Calculated properties

## Mo3NbSe2Te6 (P3m1, #156)
vdW-DF2 results
volume of the unit cell: 341.2 Å³
number of atoms in the cell: 12

## yttrium pentaphosphide (P21/m, #11)
PET-OMat-S+D3(BJ) (machine-learned potential) results
unit-cell volume: 232.4 Å³
number of formula units Z: 2

## Co2NiCu5 (C2/m)
PET-OMat-S (machine-learned potential) results
cell volume V: 183.7 Å³
number of atoms in the cell: 16

## CdAg2SiSe2Te2 (Cm, #8)
PET-OMat-S (machine-learned potential) results
volume of the conventional unit cell (Z = 4): 938.5 Å³
volume per atom: 29.33 Å³

## Ga4PtSr2Ge3 (P-4m2, #115)
r2SCAN results
unit cell volume (10 atoms): 211.5 Å³

## PdSbSe (Pmn21, #31)
r2SCAN results
unit cell volume: 135.0 Å³
number of formula units Z: 2

## GaZnScGe (Pmmm, #47)
r2SCAN results
cell volume V (4 atoms): 67.20 Å³

## Cu8SeS4Te3 (Cmm2, #35)
PET-OMat-S (machine-learned potential) results
volume of the unit cell: 590.8 Å³
number of formula units Z: 2

## RbCsI2Se6 (Pm)
r2SCAN results
conventional cell volume (10 atoms): 384.5 Å³

## GaAl3As4 (P-43m, #215)
GFN1-xTB (tight binding) results
volume of the unit cell: 177.8 Å³
number of formula units Z: 1
volume per atom: 22.22 Å³

## GaAlNb2Zr2 (Imma, #74)
MACE-MPA-0 (machine-learned potential) results
conventional cell volume: 935.6 Å³
number of formula units Z: 8

## CuZnYSi2 (I-4m2, #119)
r2SCAN-L results
cell volume: 163.6 Å³
number of formula units Z: 2
volume per atom: 16.36 Å³

## InSc2 (P63/mmc, #194)
PET-MAD-S 1.6 (machine-learned potential) results
volume of the unit cell: 138.5 Å³
number of formula units Z: 2
volume per atom: 23.09 Å³

## CuCNS (P63mc)
r2SCAN results
cell volume (Z = 2): 135.5 Å³
volume per atom: 16.94 Å³

## InPdCoSc (F-43m, #216)
r2SCAN results
volume of the unit cell: 264.6 Å³
number of formula units Z: 4
volume per atom: 16.54 Å³

## TiTaCo2Si2 (Amm2)
rVV10 results
unit cell volume: 160.9 Å³
number of formula units Z: 2
volume per atom: 13.41 Å³